r²SCAN with the gap of HSE06, with independent particles gives Tl2Ta3NbO11 [C2/c] a n_film(532 nm) of 2.56.